Crystal  Space group  Case  Method  Remark  Result
Sr₂Sc₂O₅  #123  electrons  r2SCAN + SOC  -  peak relaxation-time-normalized power factor at 300 K 3.6 ×10¹⁰ W/(m K² s); peak relaxation-time-normalized power factor at 600 K 9.8 ×10¹⁰ W/(m K² s); peak relaxation-time-normalized power factor at 900 K 17 ×10¹⁰ W/(m K² s)
Ag2HgSnTe3S  Cm  holes  r2SCAN + SOC  The undoped crystal's own electrons and holes change the coefficient by 10 μV/K or more up to 10¹⁸ per cm³ at 300 K, up to 10¹⁹ at 600 K and up to 10²⁰ at 900 K, and the second set's often at heavier doping and lower temperature too. Those values, of which some even have their sign reversed, hang on the gap, and on giving electrons and holes the same relaxation time. r2SCAN usually makes a gap too narrow. HSE06 gives these bands a gap of 0.43 eV  peak relaxation-time-normalized power factor at 300 K 12 ×10¹⁰ W/(m K² s); peak relaxation-time-normalized power factor at 600 K 33 ×10¹⁰ W/(m K² s); peak relaxation-time-normalized power factor at 900 K 52 ×10¹⁰ W/(m K² s)
TiSnF₆  #15  holes  r2SCAN + SOC  -  peak relaxation-time-normalized power factor at 300 K 13 ×10¹⁰ W/(m K² s)
Ca₄BiSbO  #107  electrons  r2SCAN + SOC  The undoped crystal's own electrons and holes change the coefficient by 10 μV/K or more up to 10¹⁸ per cm³ at 900 K, and the second set's often at heavier doping and lower temperature too. Those values hang on the gap, and on giving electrons and holes the same relaxation time. r2SCAN usually makes a gap too narrow. HSE06 gives these bands a gap of 1.09 eV  maximum power factor divided by relaxation time at 300 K with a Seebeck coefficient magnitude of at least 100 μV/K 2.7 ×10¹⁰ W/(m K² s); maximum power factor divided by relaxation time at 600 K with a Seebeck coefficient magnitude of at least 100 μV/K 7.8 ×10¹⁰ W/(m K² s); maximum power factor divided by relaxation time at 900 K with a Seebeck coefficient magnitude of at least 100 μV/K 21 ×10¹⁰ W/(m K² s)
anti-K2NiF4-type Ca₄Bi₂O  -  electrons  r2SCAN + SOC  The undoped crystal's own electrons and holes change the coefficient by 10 μV/K or more up to 10¹⁸ per cm³ at 900 K, and the second set's often at heavier doping and lower temperature too. Those values hang on the gap, and on giving electrons and holes the same relaxation time. r2SCAN usually makes a gap too narrow. HSE06 gives these bands a gap of 0.87 eV  peak relaxation-time-normalized power factor at 300 K 3.8 ×10¹⁰ W/(m K² s); peak relaxation-time-normalized power factor at 600 K 14 ×10¹⁰ W/(m K² s); peak relaxation-time-normalized power factor at 900 K 28 ×10¹⁰ W/(m K² s)
MgAlO(PO₄)  #14  holes  r2SCAN + SOC  The holes are so heavy that they may hop rather than move in bands, which the calculation assumes  peak relaxation-time-normalized power factor at 300 K 9.5 ×10¹⁰ W/(m K² s); peak relaxation-time-normalized power factor at 900 K 14 ×10¹⁰ W/(m K² s)
BaSr₂CaSb₂O  #107  holes  r2SCAN + SOC  The undoped crystal's own electrons and holes change the coefficient by 10 μV/K or more up to 10¹⁸ per cm³ at 900 K, and the second set's often at heavier doping and lower temperature too. Those values hang on the gap, and on giving electrons and holes the same relaxation time. r2SCAN usually makes a gap too narrow. HSE06 gives these bands a gap of 1.27 eV  peak relaxation-time-normalized power factor at 300 K 5.0 ×10¹⁰ W/(m K² s); peak relaxation-time-normalized power factor at 600 K 10 ×10¹⁰ W/(m K² s); peak relaxation-time-normalized power factor at 900 K 17 ×10¹⁰ W/(m K² s)
Tl₃TaSe₄  #217  electrons  HSE06 + SOC  -  peak relaxation-time-normalized power factor at 300 K 14 ×10¹⁰ W/(m K² s); peak relaxation-time-normalized power factor at 600 K 33 ×10¹⁰ W/(m K² s); peak relaxation-time-normalized power factor at 900 K 48 ×10¹⁰ W/(m K² s)
Zn2(AsO4)(OH)  P-1  electrons  r2SCAN + SOC  -  peak relaxation-time-normalized power factor at 300 K 2.5 ×10¹⁰ W/(m K² s); peak relaxation-time-normalized power factor at 600 K 6.9 ×10¹⁰ W/(m K² s); peak relaxation-time-normalized power factor at 900 K 12 ×10¹⁰ W/(m K² s)
SrCuScTe₂S  #63  electrons  r2SCAN + SOC  The undoped crystal's own electrons and holes change the coefficient by 10 μV/K or more up to 10¹⁸ per cm³ at 600 K and up to 10¹⁹ at 900 K, and the second set's often at heavier doping and lower temperature too. Those values hang on the gap, and on giving electrons and holes the same relaxation time. r2SCAN usually makes a gap too narrow. HSE06 gives these bands a gap of 0.90 eV  peak relaxation-time-normalized power factor at 300 K 3.3 ×10¹⁰ W/(m K² s); peak relaxation-time-normalized power factor at 600 K 10 ×10¹⁰ W/(m K² s); peak relaxation-time-normalized power factor at 900 K 19 ×10¹⁰ W/(m K² s)
BPS4  I222  electrons  HSE06 + SOC  -  peak relaxation-time-normalized power factor at 300 K 8.3 ×10¹⁰ W/(m K² s); peak relaxation-time-normalized power factor at 600 K 20 ×10¹⁰ W/(m K² s); peak relaxation-time-normalized power factor at 900 K 34 ×10¹⁰ W/(m K² s)
TbH₂Br  #166  holes  HSE06  -  peak relaxation-time-normalized power factor at 300 K 5.6 ×10¹⁰ W/(m K² s); peak relaxation-time-normalized power factor at 600 K 11 ×10¹⁰ W/(m K² s); peak relaxation-time-normalized power factor at 900 K 15 ×10¹⁰ W/(m K² s)
CaMg₂Bi₂  #164  holes  HSE06 + SOC  -  maximum power factor divided by relaxation time at 300 K with a Seebeck coefficient magnitude of at least 100 μV/K 3.0 ×10¹⁰ W/(m K² s)
C4H8Cl2GeO2  C2/c  electrons  HSE06 + SOC  -  peak relaxation-time-normalized power factor at 300 K 13 ×10¹⁰ W/(m K² s); peak relaxation-time-normalized power factor at 600 K 29 ×10¹⁰ W/(m K² s); peak relaxation-time-normalized power factor at 900 K 41 ×10¹⁰ W/(m K² s)
Hf₃PN₆  #36  electrons  r2SCAN + SOC  The undoped crystal's own electrons and holes change the coefficient by 10 μV/K or more up to 10²¹ per cm³ at 300 K, up to 10²¹ at 600 K and up to 10²¹ at 900 K, and the second set's often at heavier doping and lower temperature too. Those values, of which some even have their sign reversed, hang on the overlap, and on giving electrons and holes the same relaxation time. r2SCAN can close a real gap. HSE06 gives these bands no gap  peak relaxation-time-normalized power factor at 300 K 0.025 ×10¹⁰ W/(m K² s); peak relaxation-time-normalized power factor at 600 K 0.071 ×10¹⁰ W/(m K² s); peak relaxation-time-normalized power factor at 900 K 0.15 ×10¹⁰ W/(m K² s)
Rb₂CrO₄  #62  electrons  HSE06 + SOC  The electrons are so heavy that they may hop rather than move in bands, which the calculation assumes  peak relaxation-time-normalized power factor at 300 K 7.3 ×10¹⁰ W/(m K² s); peak relaxation-time-normalized power factor at 600 K 7.0 ×10¹⁰ W/(m K² s); peak relaxation-time-normalized power factor at 900 K 5.9 ×10¹⁰ W/(m K² s)
Li₅GaS₄  #11  electrons  r2SCAN + SOC  -  peak relaxation-time-normalized power factor at 300 K 5.2 ×10¹⁰ W/(m K² s); peak relaxation-time-normalized power factor at 600 K 14 ×10¹⁰ W/(m K² s); peak relaxation-time-normalized power factor at 900 K 24 ×10¹⁰ W/(m K² s)
Sr₂ZnSbP  #36  electrons  HSE06 + SOC  -  peak relaxation-time-normalized power factor at 300 K 6.2 ×10¹⁰ W/(m K² s); peak relaxation-time-normalized power factor at 600 K 12 ×10¹⁰ W/(m K² s); peak relaxation-time-normalized power factor at 900 K 18 ×10¹⁰ W/(m K² s)
AgIn3Sb2Te2  P-4m2  electrons  r2SCAN + SOC  The undoped crystal's own electrons and holes change the coefficient by 10 μV/K or more up to 10¹⁸ per cm³ at 600 K and up to 10¹⁹ at 900 K, and the second set's often at heavier doping and lower temperature too. Those values hang on the gap, and on giving electrons and holes the same relaxation time. r2SCAN usually makes a gap too narrow. HSE06 gives these bands a gap of 0.27 eV  maximum power factor divided by relaxation time at 600 K with a Seebeck coefficient magnitude of at least 100 μV/K 9.1 ×10¹⁰ W/(m K² s)
BaSnSi3O9  P-6c2  holes  r2SCAN + SOC  -  peak relaxation-time-normalized power factor at 300 K 11 ×10¹⁰ W/(m K² s); peak relaxation-time-normalized power factor at 600 K 19 ×10¹⁰ W/(m K² s); peak relaxation-time-normalized power factor at 900 K 22 ×10¹⁰ W/(m K² s)
BaAuTeF  #129  electrons  r2SCAN + SOC  The undoped crystal's own electrons and holes change the coefficient by 10 μV/K or more up to 10¹⁸ per cm³ at 900 K, and the second set's often at heavier doping and lower temperature too. Those values hang on the gap, and on giving electrons and holes the same relaxation time. r2SCAN usually makes a gap too narrow. HSE06 gives these bands a gap of 1.33 eV  peak relaxation-time-normalized power factor at 300 K 4.8 ×10¹⁰ W/(m K² s); peak relaxation-time-normalized power factor at 600 K 11 ×10¹⁰ W/(m K² s); peak relaxation-time-normalized power factor at 900 K 17 ×10¹⁰ W/(m K² s)
4H-AlN  P63mc  holes  r2SCAN + SOC  -  peak relaxation-time-normalized power factor at 300 K 15 ×10¹⁰ W/(m K² s); peak relaxation-time-normalized power factor at 600 K 38 ×10¹⁰ W/(m K² s); peak relaxation-time-normalized power factor at 900 K 60 ×10¹⁰ W/(m K² s)
3R-WSe₂  -  electrons  r2SCAN + SOC  The undoped crystal's own electrons and holes change the coefficient by 10 μV/K or more up to 10¹⁸ per cm³ at 900 K, and the second set's often at heavier doping and lower temperature too. Those values hang on the gap, and on giving electrons and holes the same relaxation time. r2SCAN usually makes a gap too narrow. HSE06 gives these bands a gap of 1.36 eV  maximum power factor divided by relaxation time at 300 K with a Seebeck coefficient magnitude of at least 100 μV/K 9.1 ×10¹⁰ W/(m K² s)
Ti₃GeO₈  #21  holes  HSE06 + SOC  -  peak relaxation-time-normalized power factor at 300 K 14 ×10¹⁰ W/(m K² s); peak relaxation-time-normalized power factor at 600 K 37 ×10¹⁰ W/(m K² s); peak relaxation-time-normalized power factor at 900 K 54 ×10¹⁰ W/(m K² s)
Ca₂MgAs₂  #36  electrons  HSE06 + SOC  -  peak relaxation-time-normalized power factor at 300 K 4.5 ×10¹⁰ W/(m K² s); peak relaxation-time-normalized power factor at 600 K 14 ×10¹⁰ W/(m K² s); peak relaxation-time-normalized power factor at 900 K 26 ×10¹⁰ W/(m K² s)
NaInW₂O₈  #13  electrons  HSE06 + SOC  The electrons are so heavy that they may hop rather than move in bands, which the calculation assumes  peak relaxation-time-normalized power factor at 300 K 13 ×10¹⁰ W/(m K² s); peak relaxation-time-normalized power factor at 600 K 16 ×10¹⁰ W/(m K² s); peak relaxation-time-normalized power factor at 900 K 16 ×10¹⁰ W/(m K² s)
AgHg₂InS₄  #8  electrons  r2SCAN + SOC  The undoped crystal's own electrons and holes change the coefficient by 10 μV/K or more up to 10¹⁸ per cm³ at 300 K, up to 10¹⁹ at 600 K and up to 10¹⁹ at 900 K, and the second set's often at heavier doping and lower temperature too. Those values hang on the gap, and on giving electrons and holes the same relaxation time. r2SCAN usually makes a gap too narrow. HSE06 gives these bands a gap of 0.68 eV  peak relaxation-time-normalized power factor at 300 K 0.82 ×10¹⁰ W/(m K² s); peak relaxation-time-normalized power factor at 600 K 2.6 ×10¹⁰ W/(m K² s); peak relaxation-time-normalized power factor at 900 K 5.2 ×10¹⁰ W/(m K² s)
MgZrPt2Sb2  I-42d  electrons  r2SCAN + SOC  The undoped crystal's own electrons and holes change the coefficient by 10 μV/K or more up to 10¹⁸ per cm³ at 600 K and up to 10¹⁹ at 900 K, and the second set's often at heavier doping and lower temperature too. Those values, of which some even have their sign reversed, hang on the gap, and on giving electrons and holes the same relaxation time. HSE06 gives these bands a gap of 0.46 eV  maximum power factor divided by relaxation time at 300 K with a Seebeck coefficient magnitude of at least 100 μV/K 1.1 ×10¹⁰ W/(m K² s)
SrBe₃O₄  #190  electrons  HSE06 + SOC  -  peak relaxation-time-normalized power factor at 300 K 2.9 ×10¹⁰ W/(m K² s); peak relaxation-time-normalized power factor at 600 K 7.9 ×10¹⁰ W/(m K² s); peak relaxation-time-normalized power factor at 900 K 14 ×10¹⁰ W/(m K² s)
BiAlS₃  #14  electrons  r2SCAN + SOC  -  peak relaxation-time-normalized power factor at 300 K 9.9 ×10¹⁰ W/(m K² s); peak relaxation-time-normalized power factor at 600 K 14 ×10¹⁰ W/(m K² s); peak relaxation-time-normalized power factor at 900 K 15 ×10¹⁰ W/(m K² s)
SiTe₂  #122  holes  r2SCAN + SOC  The undoped crystal's own electrons and holes change the coefficient by 10 μV/K or more up to 10¹⁸ per cm³ at 900 K, and the second set's often at heavier doping and lower temperature too. Those values hang on the gap, and on giving electrons and holes the same relaxation time. r2SCAN usually makes a gap too narrow. HSE06 gives these bands a gap of 1.35 eV  peak relaxation-time-normalized power factor at 300 K 9.5 ×10¹⁰ W/(m K² s); peak relaxation-time-normalized power factor at 600 K 26 ×10¹⁰ W/(m K² s); peak relaxation-time-normalized power factor at 900 K 38 ×10¹⁰ W/(m K² s)
RbSn₂Cl₅  #140  electrons  HSE06 + SOC  -  maximum power factor divided by relaxation time at 300 K with a Seebeck coefficient magnitude of at least 100 μV/K 7.6 ×10¹⁰ W/(m K² s)